We ran GFN1-xTB (tight binding) on PbSi4CGe4 (space group R3m) and found that its cell volume V (hexagonal axes) is 650.6 Å³ and its number of atoms in the cell is 30.
We ran r²SCAN on CdZn3O4 (space group I-42m) and found that its cell volume V is 204.4 Å³ and its number of formula units Z is 2.
We ran r²SCAN on Zr5CdPb3 (space group P63/mcm) and found that its cell volume V is 409.5 Å³, its number of atoms in the cell is 18 and its volume per atom is 22.75 Å³.
When SrCaSi2N4 (space group P21) is calculated with r²SCAN, the cell volume V is 213.3 Å³ and the number of formula units Z is 2.
When Ag3Pd (space group Pm-3m) is calculated with HSE, the cell volume V is 67.59 Å³ and the number of formula units Z is 1.
We ran PET-OMAD-S+D3(BJ) (machine-learned potential) on AgCuCdGeSeS3 (space group P1) and found that its cell volume V (8 atoms) is 166.3 Å³ and its volume per atom is 20.79 Å³.
When TlAuSe3 (space group C2/c) is calculated with vdW-DF3-opt2, the cell volume V is 536.4 Å³, the number of formula units Z is 4 and the volume per atom is 26.82 Å³.
We ran r2SCAN+rVV10 on PbThF6 (space group P2/c) and found that its cell volume V is 249.1 Å³ and its number of formula units Z is 2.
We ran MS-PBEl on RbLiZrF6 (space group P312) and found that its cell volume V is 166.0 Å³, its number of formula units Z is 1 and its volume per atom is 18.44 Å³.
When HfZrN2 (space group P-6m2) is calculated with PET-MAD-S 1.6 (machine-learned potential), the cell volume V is 141.4 Å³ and the number of formula units Z is 3.
When Cr3Si-type Nb3Si is calculated with PW91, the cell volume V (8 atoms) is 134.4 Å³.
When La3As2O (space group Immm) is calculated with SevenNet-0 (machine-learned potential), the cell volume V is 308.5 Å³ and the number of atoms in the cell is 12.
When ZrWSnS6 (space group Cm) is calculated with rev-vdW-DF2, the cell volume V is 382.7 Å³, the number of formula units Z is 2 and the volume per atom is 21.26 Å³.
We ran PET-OMAD-S (machine-learned potential) on CuInSSe (space group Cc) and found that its cell volume V (Z = 4) is 357.5 Å³ and its volume per atom is 22.35 Å³.
We ran optB86b-vdW on Na2MgSbBr (space group P-3m1) and found that its cell volume V is 283.3 Å³ and its number of atoms in the cell is 10.
When Al2PSb (space group Cm) is calculated with OFR2, the cell volume V is 389.8 Å³, the number of formula units Z is 4 and the volume per atom is 24.36 Å³.
We ran r2SCAN+rVV10 on Cu2SnO5 (space group Cmcm) and found that its cell volume V (Z = 4) is 368.6 Å³.
We ran r²SCAN on Lu5ScHf2N8 (space group Immm) and found that its cell volume V (Z = 2) is 402.2 Å³ and its volume per atom is 12.57 Å³.
When YScBN3 (space group P3m1) is calculated with GGA-PBE, the cell volume V (Z = 1) is 63.21 Å³ and the volume per atom is 10.54 Å³.
We ran GGA-PBE on B2 CoSi and found that its cell volume V (Z = 1) is 21.57 Å³ and its volume per atom is 10.79 Å³.
When Ti5FeN6 (space group C2/m) is calculated with r²SCAN (remark: not the ground state), the cell volume V is 227.3 Å³ and the number of atoms in the cell is 24.
When Sn3C2Ge (space group P3m1) is calculated with rev-vdW-DF2, the cell volume V is 240.3 Å³ and the number of formula units Z is 2.
We ran r²SCAN on CsK(BH4)2 (space group R-3m) and found that its cell volume V (hexagonal axes) is 505.1 Å³, its number of formula units Z is 3 and its volume per atom is 14.03 Å³.
We ran MS-PBEl on Pb2Ge3C (space group Imm2) and found that its cell volume V (Z = 2) is 287.6 Å³.
When Si2GeSn (space group Pmm2) is calculated with GFN1-xTB (tight binding), the cell volume V is 98.65 Å³ and the number of formula units Z is 1.
We ran EAM (force field) on cubic TiAl3 and found that its cell volume V (Z = 1) is 67.87 Å³ and its volume per atom is 16.97 Å³.
When FeCoPtNi (space group I-4m2) is calculated with GGA-PBEsol, the cell volume V is 95.38 Å³ and the number of atoms in the cell is 8.
When LaPtRhGe2 (space group P4/nmm) is calculated with r²SCAN, the cell volume V (Z = 2) is 190.0 Å³.
We ran PET-OMat-S (machine-learned potential) on Bi5GeS5 (space group C2/m) and found that its cell volume V (22 atoms) is 604.9 Å³.
We ran r²SCAN on BiAlO3 (space group Cm) and found that its cell volume V is 119.2 Å³ and its number of atoms in the cell is 10.
We ran r²SCAN on Ag3Cu2F7 (space group I4/mmm) and found that its cell volume V is 312.5 Å³ and its number of formula units Z is 2.
When Ti3As4 (space group C2/m) is calculated with r2SCAN+rVV10, the cell volume V is 487.8 Å³, the number of atoms in the cell is 28 and the volume per atom is 17.42 Å³.